Calculated properties

vacancy-ordered double perovskite rubidium hexachloroplatinate
functional: DFT (LDA)
volume of the conventional unit cell: 872.9 Å³
number of formula units Z: 4

CTe₂ (carbon ditelluride) [P4₂/mnm]
functional: SevenNet-0+D3(BJ) (machine-learned potential)
volume of the conventional unit cell: 202.0 Å³
number of formula units Z: 2

CdO₈Sn₂Te [C2/m]
functional: DFT (r2SCAN)
volume of the conventional unit cell: 296.6 Å³
number of formula units Z: 2

MoReTe₄ [P6̄m2]
functional: rVV10
volume of the conventional unit cell (6 atoms): 161.0 Å³